DFT (PBEsol) gives intermetallic Fe3Co3Mn2 [Fmmm, No. 69] (remark: doubtful) a volume of the conventional unit cell (32 atoms) of 332.6 Å³.

SevenNet-l3i5 (machine-learned potential) gives Ge7C [P-43m, No. 215] a volume of the conventional unit cell (Z = 1) of 168.0 Å³.